DFT results

HSE06 with spin–orbit coupling predicts that InAs0.1875Sb0.8125/In0.6875Al0.3125Sb on In0.6875Al0.3125Sb(001) (remark: a layer has next to no gap) has an E$_{c}$(second layer) - E$_{c}$(first layer) of 0.571 eV, an E$_{v}$(first layer) - E$_{v}$(second layer) of 0.076 eV, a computed bandgap of the first layer of -0.014 eV and a computed bandgap of the second layer of 0.634 eV.
LDA predicts that Cu$_{2}$SnTe$_{3}$ (Imm2, No. 44) (remark: doubtful: it includes the strain energy of another functional's geometry) has an enthalpy of formation of -0.07 eV atom⁻¹. In experiments on Cu2SnTe3 (phase not stated), the formation enthalpy is -118.7 kJ/mol (298 K, EMF).
r2SCAN+rVV10 gives Sr5Bi3O (I4/mcm) a mass per unit volume of 6.03 g/cm3, a decomposition energy ΔE$_{d}$ (compound minus competing phases) of 16 meV atom⁻¹ and an E$_{coh}$ of 3.81 eV atom⁻¹.
a dielectric-dependent hybrid with spin–orbit coupling gives the KNbO$_{3}$/Pb$_{0.5}$Ba$_{0.5}$TiO$_{3}$ heterojunction, coherently strained to (001)-oriented KTaO$_{3}$ (remark: this method failed a lab check: barrier for electrons) an E$_{c}$(second layer) - E$_{c}$(first layer) of 0.356 eV.
r2SCAN+U predicts that CsFe(SO$_{4}$)$_{2}$ (P$\bar{3}$m1, No. 164) has a V$_{zz}$(Cs) of 3.46 ×10²¹ V/m², a Cs-site field-gradient asymmetry parameter of 0.00, a magnitude of C$_{Q}$(Cs) of 0.287 MHz, a frequency of the uppermost Cs NQR line of 0.061 MHz, a V$_{zz}$(Fe) of 1.20 ×10²¹ V/m² and a Fe-site field-gradient asymmetry parameter of 0.03.
PBEsol predicts that spinel magnesium orthogermanate (under 10 GPa pressure) has an effective mass of electrons of 0.34 mₑ.
r2SCAN with spin–orbit coupling predicts that hole carriers in Ca$_{2}$Ga$_{2}$GeO$_{7}$ (P2$_{1}$, No. 4) (remark: The holes are so heavy that they may hop rather than move in bands, which the calculation assumes) has a maximum power factor divided by relaxation time at 300 K of 5.9 ×10¹⁰ W/(m K² s), a maximum power factor divided by relaxation time at 600 K of 9.4 ×10¹⁰ W/(m K² s) and a maximum power factor divided by relaxation time at 900 K of 9.9 ×10¹⁰ W/(m K² s).
r2SCAN with HSE06's shift gives melt-quenched amorphous Sb$_{0.57}$Se$_{0.28}$Ge$_{0.1}$S$_{0.05}$ (remark: a learned potential made the glass; this method failed a lab check: Tauc gap, between like materials) a computed E$_{g}$ (Tauc) of 0.351 eV.